Calculated properties

## Li2HgSI2 (space group Cmc21)
r2SCAN+rVV10 results
S quadrupolar coupling constant CQ (absolute value): 24.7 MHz
highest-frequency S NQR line: 12.7 MHz
Vzz at the I nucleus: -4.43 ×10²¹ V/m²
EFG asymmetry parameter η at the I site: 0.59
I quadrupolar coupling constant CQ (absolute value): 73.7 MHz
highest-frequency I NQR line: 20.8 MHz

## Y3Si5ON9 (space group Pbcm)
DFT (r2SCAN) results
dNN(Si–N): 1.66 Å
dNN(Si–O): 1.66 Å
dNN(Y–N): 2.33 Å
dNN(Y–O): 2.34 Å

## YCrCl6 (space group C2)
r2SCAN+SOC results
Cr orbital moment for magnetization along the b axis: -0.017 Bohr magnetons

## AlSiCN (space group P3m1), electrons in the conduction band
r2SCAN+SOC results
thermoelectric power at 600 K and a carrier density of 1e+18 cm⁻³: -664 μV K⁻¹
thermoelectric power at 600 K and a carrier density of 1e+19 cm⁻³: -466 μV K⁻¹
thermoelectric power at 600 K and a carrier density of 1e+20 cm⁻³: -272 μV K⁻¹
thermoelectric power at 600 K and a carrier density of 1e+21 cm⁻³: -105 μV K⁻¹